First-principles data

[r²SCAN] FeBeSi in Fdd2: b-axis electron effective mass = 1.9 m_0, electron m* (∥ c) = 3.3 m_0, m_e*[100] = 3.6 m_0
[r²SCAN] Th2CoAu in P21/m, No. 11: intensity reflection coefficient at 450 nm = 60 %, intensity reflection coefficient at 550 nm = 60 %, intensity reflection coefficient at 633 nm = 61 %, intensity reflection coefficient at 650 nm = 61 %
[r2SCAN+U] CoTi4(PO4)6 in R-3, No. 148, at a temperature of 600 K: single-grain lattice thermal conductivity κ_l (a axis, 100 nm grain) = 1.8 W m-1 K-1, lattice thermal conductivity κ_L of an individual 100 nm crystallite along the b axis = 1.8 W m-1 K-1, lattice contribution to the thermal conductivity along c within one grain of size 100 nm = 1.5 W m-1 K-1
[r²SCAN] Ba3RuO7 in P4/mbm, No. 127: colour parameter L* = 61, a* coordinate in CIELAB color space = -1, CIELAB b* = -8, chroma C* = 8
[r²SCAN] La2MgCu4Si3 in P-4m2, No. 115: V/N = 17.8 A^3/atom
[r²SCAN] CaNiCuSi in R3m, No. 160: ε″ (interband, 0.5 eV) = 66, ε″ (interband, 0.75 eV) = 25, ε″ (interband, 1 eV) = 11, ε″ (interband, 1.25 eV) = 7.9, ε″ (interband, 1.5 eV) = 11, ε″ (interband, 2 eV) = 8.1
[r2SCAN+rVV10] Sr8PdN4 in R-3m, No. 166: formation energy from the elements = -0.69 eV per atom
[HSE06+D3(BJ)] Bi2Sb2Se3Te3 in C2/m, No. 12, neutral antisite tellurium on the bismuth sublattice, 30-atom supercell: computed HOMO-LUMO energy gap ΔE_HL = 0.000 eV